First-principles data

With SCAN+rVV10, we obtain for trigonal KLiZrF$_6$ in P312 a unit cell volume of 138.3 Å³, a number of atoms in the cell of 9 and a volume per atom of 15.37 Å³.
With r2SCAN meta-GGA, we obtain for tetragonal GdCo$_9$Si$_2$ in I4$_1$/amd a unit cell volume (48 atoms) of 589.0 Å³.
Calculations on tetragonal LaTiNiAs$_2$ in I$\bar{4}$m2 with DFT (PBEsol) yield a unit cell volume of 187.3 Å³ and a number of formula units Z of 2.
Calculations on LaScF6 in Fm-3m with HSE06 hybrid DFT yield a unit cell volume of 661.2 Å³ and a number of formula units Z of 4.
With r2SCAN meta-GGA, we obtain for tetragonal NiAlNO in P4/nmm a unit cell volume (Z = 2) of 82.94 Å³ and a volume per atom of 10.37 Å³.
Calculations on tetragonal Zr$_4$CAs$_4$ in I4/mmm with DFT (PBEsol) yield a unit cell volume of 462.8 Å³ and a number of formula units Z of 2.
Calculations on tetragonal LaCoBN in P4/nmm with r2SCAN+rVV10 yield a unit cell volume of 101.2 Å³, a number of formula units Z of 2 and a volume per atom of 12.65 Å³.
With r2SCAN meta-GGA, we obtain for orthorhombic ZrMoSi in Pmmn a unit cell volume of 102.3 Å³ and a number of atoms in the cell of 6.
With r2SCAN meta-GGA, we obtain for rhombohedral Cd$_5$Se$_4$Te in R$\bar{3}$m a unit cell volume (hexagonal axes) of 719.0 Å³ and a number of atoms in the cell of 30.
Calculations on rocksalt MgSe with DFT (PBEsol) yield a unit cell volume (8 atoms) of 161.7 Å³ and a volume per atom of 20.21 Å³.
Calculations on trigonal Sr$_{14}$Ni$_7$O$_{27}$ in P321 with r2SCAN meta-GGA yield a unit cell volume (Z = 1) of 630.2 Å³ and a volume per atom of 13.13 Å³.
Calculations on Li4PdCdGe2 in P-4m2 with r2SCAN meta-GGA yield a unit cell volume (Z = 1) of 120.6 Å³.